Computed values

With DFT (PBEsol), we obtain for tetragonal FeCo₃ [P4/mmm] a 300 K current-weighted mean free path of conduction electrons of 42 nm and a conductivity spin polarization (σ_maj − σ_min)/(σ_maj + σ_min) of 87 %.
Calculations on RhO2 on Ge(111) with r2SCAN with HSE06 band edges (remark: this method failed its lab check) yield an n-SBH of 0.31 eV and a p-SBH of 0.34 eV.
Calculations on a vacancy on the S sublattice (V_S) in monoclinic Ag₂GeS₃ [Cc] (lattice site 4a (0.14 0.08 0.4), growth environment most favourable for its incorporation) with r2SCAN with HSE06 band edges (remark: further charges may be stable) yield a defect formation energy at mid-gap of 0.68 eV.
With r2SCAN with HSE06 band edges, we obtain for Sc at the Mg position (Sc_Mg) in hexagonal La₃MgAlS₇ [P6₃] a no. of unpaired e⁻ (charge +1) of 0.00, a no. of unpaired e⁻ (charge 0) of 1 and a no. of unpaired e⁻ (charge -1) of 2.
Calculations on a vacancy on the Ge sublattice (V_Ge) in monoclinic CaGe₂O₅ (4e site (0, 0.69, 0.25)) with HSE06 hybrid DFT (remark: further charges may be stable) yield a (2+/+) defect level above the top of the valence band of 1.75 eV, a (2+/+) defect level below the bottom of the conduction band of 2.88 eV, a (+/0) defect level above the top of the valence band of 1.95 eV and a (+/0) defect level below the bottom of the conduction band of 2.67 eV.
With r2SCAN meta-GGA, we obtain for CrAmOS2 [C2/m] a magnetic polarization J of 1.27 T.
Calculations on a Pnma IrGe(011)/I4/mmm KAgO(110) junction with r2SCAN+rVV10 (remark: this method failed a lab check: work of separation) yield a work of separation of 0.996 J/m^2.
Calculations on monoclinic Mn₂ScTaO₆ [P2₁/c] with r2SCAN+U yield an electron occupation of the 2p subshell per oxygen atom of 5.1 and a VBM-referenced center of mass of the occupied O 2p partial DOS of -3.14 eV.
Calculations on rhombohedral K₃LaIr₆O₁₉ [R3] with r2SCAN meta-GGA yield an enthalpy of formation of -1.3 eV per atom.
With HSE06 hybrid DFT, we obtain for rhombohedral CaNb(BO₃)₂ [R-3] a calculated min. direct gap of 2.17 eV.
With r2SCAN meta-GGA, we obtain for ZrTi2Ga4 [I4/mmm] a (ρλ)_max (worst transport axis) of 18.3 ×10⁻¹⁶ Ω m².
With r2SCAN+rVV10 with HSE06 band edges, we obtain for R-3m Sr2NBr(10-14) on P63/m Si3N4(10-10) a VBM of the film relative to the substrate of 1.97 eV and a CBM of the film relative to the substrate of -0.941 eV.
With r2SCAN+rVV10 shifted to the HSE06 gap, we obtain for monoclinic KZrPS₅ [C2/m] a principal index of refraction at λ = 589 nm with vibration direction 13° from c of 2.28, an index of refraction at 21° to the a-axis for a wavelength of 589 nm of 2.39 and a refractive index along the b axis at 589 nm of 2.50.
With r2SCAN meta-GGA, we obtain for cubic Sc₁₂Co₆Ag [Im-3] a scandium 3d density of states at the Fermi energy per eV per scandium atom of 0.68, a cobalt 3d density of states at the Fermi energy per eV per cobalt atom of 0.48 and a silver 4d density of states at the Fermi energy per eV per silver atom of 0.021.
Calculations on NaSb [P21/c] with HSE06 with spin–orbit coupling yield a ratio of electrical conductivity to relaxation time along the highest-conductivity axis at 600 K without doping of 0.0015 ×10¹⁸ per Ω m s, a ratio of electrical conductivity to relaxation time along the highest-conductivity axis at 900 K without doping of 0.046 ×10¹⁸ per Ω m s, an undoped σ/τ along the second-best conducting axis at 600 K of 0.0013 ×10¹⁸ per Ω m s, an undoped σ/τ along the second-best conducting axis at 900 K of 0.043 ×10¹⁸ per Ω m s, a smallest principal value of intrinsic σ/τ at 600 K of 0.0013 ×10¹⁸ per Ω m s and a smallest principal value of intrinsic σ/τ at 900 K of 0.039 ×10¹⁸ per Ω m s.
Calculations on NiPd5Te [P4/mmm] with r2SCAN meta-GGA yield a magnitude of the Ni spin magnetic moment with spin-orbit coupling of 1.35 Bohr magnetons.
With HSE06 hybrid DFT, we obtain for triclinic CuC₂H₄SI [P-1] a calculated bandgap of 3.9 eV.
Calculations on monoclinic PmTmCl₃ [C2/m] with r2SCAN+rVV10 yield a hole mass along the b-axis of 1.1 mₑ, an a-axis hole effective mass of 2.0 mₑ and a hole effective mass m_h* normal to the (001) plane of 47 mₑ.
Calculations on tetragonal Co₂Sc₂O₇ [I4₁/a] with r2SCAN+U yield a max. atomic-sphere spin moment m_s of 1.02 Bohr magnetons, an avg. spin splitting (VBM − 1 eV to VBM) of 0.038 eV, a mean spin-splitting energy over the first 1 eV of the unoccupied bands of 0.059 eV and a stabilization energy of the best altermagnetic state over the best competing magnetic state of 0.5 meV per magnetic atom.
With r2SCAN with HSE06 band edges, we obtain for F at the Se position (F_Se) in fischesserite Ag₃AuSe₂ (in the growth limit that most favours this defect) a defect formation energy at mid-gap of 0.85 eV.
With r2SCAN meta-GGA, we obtain for rhombohedral Y₃Mg₂ [R-3c] a distance between nearest magnesium atoms of 2.82 Å and a nearest-neighbour bond length d(Y–Mg) of 3.22 Å.
Calculations on orthorhombic Zr₂PtPdGa₂ [Amm2] with PBEsol+DMFT yield a max. long-lived d moment (PM state) of 0.013 Bohr magnetons, a largest instantaneous d-shell magnetic moment of 0.797 Bohr magnetons and a QP mass enhancement of 1.004.
With r2SCAN meta-GGA, we obtain for orthorhombic Sc₄RhZn₃ [Pmmm] an interband imaginary permittivity ε″ at 0.5 eV of 40, an interband imaginary permittivity ε″ at 0.75 eV of 20, an interband imaginary permittivity ε″ at 1 eV of 16, an interband imaginary permittivity ε″ at 1.25 eV of 13, an interband imaginary permittivity ε″ at 1.5 eV of 16 and an interband imaginary permittivity ε″ at 2 eV of 14.
Calculations on pyrochlore lanthanum dititanate [Fd-3m] with HSE06 hybrid DFT yield a magnetic moment per atom of 0.0 μ_B/atom.
Calculations on ZrCuGe [Pnma] with r2SCAN meta-GGA yield a reflectivity for light of wavelength 450 nm of 46 %, a reflectivity for light of wavelength 550 nm of 48 %, a reflectivity for light of wavelength 633 nm of 50 % and a reflectivity for light of wavelength 650 nm of 49 %.
Calculations on tetragonal TaPt₆Sn [P4/mmm] with DFT (PBEsol) yield an enthalpy of formation of -0.5 eV per atom.
With r2SCAN meta-GGA, we obtain for tetragonal Fe₅B₃ [I4/mcm] an enthalpy of formation of -0.2 eV per atom.
With r2SCAN meta-GGA, we obtain for rhombohedral BaPd₂PtGa₄ [R-3m] a mean atomic volume of 20 Å³ per atom.
Calculations on a-Te₀.₅₁As₀.₂₆Si₀.₂₃ with r2SCAN+rVV10 (remark: a learned potential made the glass) yield a density of 4.653 g/cm3, a Young's modulus of 19.593 GPa, a ⟨CN⟩ of 2.757, an average nearest-neighbor bond length of 2.542 Å and a formation energy relative to the pure elements of 0.049 eV per atom.
With DFT (PBEsol), we obtain for cubic Lu₃TlC [Pm-3m] a mean atomic volume of 21 Å³ per atom.
With r2SCAN meta-GGA, we obtain for orthorhombic calcium magnesium orthosilicate [Pnma] an electron occupation of the 3p subshell per silicon atom of 0.9, a VBM-referenced center of mass of the occupied Si 3p partial DOS of -3.62 eV, an electron occupation of the 2p subshell per oxygen atom of 5.3 and a VBM-referenced center of mass of the occupied O 2p partial DOS of -2.05 eV.
With DFT (PBEsol), we obtain for monoclinic Sr₂RuAuZn₆ [C2/m] a lowest ω_opt(Γ) (< 0 if imaginary) of 29.65 1/cm.